## C9H17NO4 (P21)
r²SCAN+rVV10 results
average C Bader charge: 0.34 e
average H Bader charge: 0.17 e
average O Bader charge: -1.20 e
average N Bader charge: -1.11 e

## Rb2 S2 (P-62m), As substituting for S (As(S)), 4h site at (1/3, 2/3, 0.18)
DD-RSH-CAM results
transition level ε(+1/0) measured from the VBM: 1.61 eV
transition level ε(+1/0) measured down from the CBM: 2.69 eV
transition level ε(0/−1) measured from the VBM: 3.13 eV
transition level ε(0/−1) measured down from the CBM: 1.17 eV

## La5 O24 Y11 (P1)
r²SCAN results
remark: signs depend on the cell's orientation
piezoelectric stress coefficient e11: -0.04 C m⁻²
piezoelectric stress coefficient e12: -0.03 C m⁻²
piezoelectric stress coefficient e13: -0.06 C m⁻²
piezoelectric stress coefficient e14: 0.03 C m⁻²
piezoelectric stress coefficient e15: 0.03 C m⁻²
piezoelectric stress coefficient e16: -0.02 C m⁻²

## suredaite (PbSnS3), 300 K
r²SCAN+rVV10 results
median phonon MFP for thermal transport: 20 nm
median speed of heat-carrying phonons: 1.7 km/s
median lifetime of the phonons responsible for heat conduction: 12 ps

## C2 Co1 Hf4 (Cmcm)
r²SCAN results
partial DOS of Hf 5d states at EF per eV and Hf atom: 0.40
partial DOS of Co 3d states at EF per eV and Co atom: 0.37
partial DOS of C 2p states at EF per eV and C atom: 0.083

## Fe6 Ga1 N2 Ni1 (Fm-3m)
r²SCAN + spin-orbit coupling results
μ_orb of Fe (spins ∥ a): 0.056 Bohr magnetons
μ_orb of Ni (spins ∥ a): 0.085 Bohr magnetons
μ_orb of N (spins ∥ a): 0.003 Bohr magnetons

## tugtupite (Na4BeAlSi4O12Cl)
r²SCAN results
formation energy from the elements: -2.8 eV per atom

## C6H7CdI2NO (P-1)
r²SCAN+rVV10 results
bulk modulus B: 11 GPa

## ZnSnF4 (C2/c)
r²SCAN results
m*_DOS (electrons): 2.7 m0
electron effective density of states (Nc) at 300 K: 1.1e+20 cm^-3
energy difference between the first and second conduction bands: 0.62 eV
hole effective mass: 2.7 m0
density-of-states mass md* for holes: 4.8 m0
valence-band effective DOS at 300 K: 2.7e+20 cm^-3

## ordered TiTa0.5Nb1.5 (P-1)
GGA-PBEsol results
volume per atom: 17 Å^3/atom

## 1T-HfSe2
MS0 results
calculated band gap: 0.7 eV
experiment: band gap = 1.13 eV (n-type)

## MgGa2Se4 (R-3m), at 600 K
r²SCAN+rVV10 results
v_median of heat carriers along the axis of largest κ: 1.7 km/s
median τ of heat-carrying phonons along the κ_max direction: 7.2 ps